Computed values

DFT (r2SCAN) predicts that HoNi₅Si₃ [#62] has a volume of 12.7 Å³ per atom. PBEsol with spin–orbit coupling predicts that Y₂IrAl₄Ge₂ [#139] has a resistivity rise at 300 K of 0.37 % per K, a resistivity at 77 K of 3.6 μΩ cm, a resistivity of 8nm wire along best of three axes at 300 K of 37 μΩ cm, a current weighted mean free path at 300 K of 14 nm, a Drude lifetime at 300 K of 23 fs and an electronic thermal conductivity by Wiedemann Franz at 300 K of 29 W/(m K). DFT (r2SCAN) gives Y2C3 [I-43d] a wavelength (dip in reflectance) of 420 nm and a reflectance (dip in reflectance) of 17 %. r²SCAN+SOC gives La₂Au [#71] a volume of 32.4 Å³ per atom. DD-RSH-CAM predicts that F replacing S in sodalite-type Mg₄P₆N₁₂S has a transition level above valence band (+1/0) of 4.68 eV, a transition level below conduction band (+1/0) of 2.88 eV, a transition level above valence band (0/-1) of 5.21 eV, a transition level below conduction band (0/-1) of 2.35 eV, a transition level above valence band (-1/-2) of 7.11 eV and a transition level below conduction band (-1/-2) of 0.45 eV. DFT (r2SCAN) gives LaCoHf2N4 [Cmcm] a field gradient Vzz (La) of -10.7 ×10²¹ V/m², a field gradient's asymmetry (La) of 0.66, a quadrupole coupling size (La) of 53.4 MHz, a highest NQR line (La) of 10.9 MHz, a field gradient Vzz (Co) of 2.28 ×10²¹ V/m² and a field gradient's asymmetry (Co) of 0.94. DFT (r2SCAN) predicts that YZrRuIr [F-43m] has a mean Bader charge (Y) of 1.62 e, a mean Bader charge (Zr) of 1.64 e, a mean Bader charge (Ru) of -1.28 e and a mean Bader charge (Ir) of -1.98 e. r²SCAN+D3(BJ) predicts that Al₃GaGe₄Se₄ [#166] has a volume of 24.1 Å³ per atom. DFT (r2SCAN) gives Ti4Ge3Si [P21/m] a field gradient Vzz (Si) of -1.87 ×10²¹ V/m² and a field gradient's asymmetry (Si) of 0.64. r²SCAN+DMFT at 600 K gives InRuO₄ [#14] (double counting: following, bands: r2scan, kelvin: 600) a magnetic ions' share of the states at the poorer edge of the gap by DMFT, taken as 0 if there is no gap or a wide band sets it of 51 %. r²SCAN+rVV10 shifted to the HSE06 gap gives LiAg₂Br₂Cl [#36] an onset of direct absorption at 1 per μm of 3.47 eV, a calculated onset above band gap of 0.05 eV, an onset of direct absorption at 10 per μm of 4.97 eV, a direct absorption at 589 nm of 0.00 per μm and an efficiency of an ideal solar cell 0.5 μm thick by direct absorption of 1.3 %. HSE06 with spin–orbit coupling predicts that Al0.3125Ga0.6875Sb/In0.0625Al0.8125Ga0.125Sb on InAs0.625Sb0.375(001) has an electron barrier from the first layer into the second of 0.352 eV, a hole barrier from the first layer into the second of 0.271 eV, a calculated first layer's gap of 0.691 eV and a calculated second layer's gap of 1.314 eV. r²SCAN+rVV10 predicts that a neutral missing O atom (next to 1 Fe) in Ba₃FeO₄ [#167] (32-atom cell) has a net spin moment of the cell of 14 μB and a largest spin moment on one atom of 3.204 μB. DFT (r2SCAN) predicts that the (10-11) surface of InGaO3 [R-3] (ending in O over Ga) has a surface energy of 1.36 J/m². DFT (r2SCAN) gives ScNbCo₂Sb₂ [#31] a shear modulus of 85.0 GPa, a Young's modulus of 213 GPa, a Poisson ratio of 0.25, a density of 7.75 g/cm³, a hydrostatic bulk modulus of 142 GPa and a universal anisotropy index of 0.12. DFT (r2SCAN) predicts that BaLaRh₄ [#216] (remark: metallic, and in good metals electrons carry most of the heat) has an electronic thermal conductivity by Wiedemann Franz at 300 K of 20 W/(m K), a bulk over shear modulus of 3.35, a longitudinal sound speed of 4.22 km/s, a transverse sound speed of 1.95 km/s, a mean sound speed of 2.20 km/s, a Debye temperature of 244 K and a minimum lattice thermal conductivity of 0.63 W/(m K). DFT (r2SCAN) predicts that LaZrZn₁₇ [#160] has an energy of formation of -0.23 eV per atom. r²SCAN+rVV10 gives C12H10Li2N4O10 [P21/m] an energy above hull of 178 meV/atom, a cohesive energy of 5.10 eV/atom and a density of 1.87 g/cm³. DFT (r2SCAN) predicts that AcZnPa₂N₅ [#140] has a field gradient Vzz (Pa) of -19.3 ×10²¹ V/m² and a field gradient's asymmetry (Pa) of 0.88. r²SCAN with spin–orbit coupling gives Cs₂HfCl₄F₂ [#12] a valence spin splitting of 0.00 meV, a valence spin splitting coefficient α of 0.00 eV Å, a conduction spin splitting of 0.00 meV and a conduction spin splitting coefficient α of 0.00 eV Å. DFT (r2SCAN) predicts that Sc₂In₂GaN₅ [#166] (remark: doubtful) has a hole mass (harmonic mean over directions) of 0.669 m_e. r²SCAN+U gives MnO2 [Pa-3] a density of 5.61 g/cm³ and an energy above competing phases of 162 meV/atom. In experiments on MnO2 (pyrolusite, P42/mnm), the density is 5.06 g/cm³ (single crystal). r²SCAN+rVV10 predicts that R-3m Bi(0001) on Fm-3m CeO2(111) (remark: this method failed a lab check: work of separation) has a work of separation of 0.40 J/m². DFT (r2SCAN) gives CuZnSeS [#160] a unscreened plasma energy of free electrons of 3.66 eV, a least unscreened plasma energy over polarisations of 3.27 eV, a lowest plasmon of 1.95 eV, a width of clear window above plasmon of 2.05 eV, a sunlight absorbed by an opaque piece of 52 % and a daylight through a 10 nm film of 90 %. r²SCAN+rVV10 gives a (101)-oriented surface of In₄(P₂S₆)₃ [#14] (2 S (out of In₂P₂S₆) termination above PS₃ (out of InP₂S₆), InPS₃ (out of InP₂S₆), In₂P₂S₄ (out of In₂P₂S₆) and InP₂S₆, from the bulk band edges) a surface ionization energy of 6.50 eV. hybrid DFT (HSE06) gives AgMnCrS₄ [#74] a calculated band gap of 0.00 eV. hybrid DFT (HSE06) gives a (101̄1)-oriented surface of Cu₂NiMn₃O₈ [#166] (half a plane of Mn termination above Cu, from the bulk band edges) a surface electron affinity of 3.05 eV. r²SCAN+rVV10 predicts that monolayer PtSe2 on Ti3C2Cl2 has a unrelaxed work of separation of 0.244 J/m², a spacing of 3.42 Å, a work function of the contact of 4.52 eV and a change of vacuum level on adding the sheet of 0.153 eV. r²SCAN shifted to the HSE06 gap gives AgAlO₂ [#194] an onset of direct absorption at 1 per μm of 4.39 eV, a calculated onset above band gap of 1.54 eV, an onset of direct absorption at 10 per μm of 4.46 eV, a direct absorption at 589 nm of 0.00 per μm and an efficiency of an ideal solar cell 0.5 μm thick by direct absorption of 0.0 %. r²SCAN+rVV10 gives RbCu₂AuS₂ [#12] an energy of formation of -0.55 eV per atom. r²SCAN+rVV10 with HSE06 band edges gives interstitial Cu in o'-P2O5 [Pnma] (in the growth that favours it most) (remark: further charges may be stable) a formation energy with Fermi level in mid gap of 1.79 eV. HSE06 with spin-orbit coupling predicts that Ca₂AgGaTe₄ [#121] has an excess of the least direct gap over the band gap by HSE06 with spin-orbit coupling of 0.07 eV and a narrowing of HSE06's band gap by spin-orbit coupling of 0.22 eV.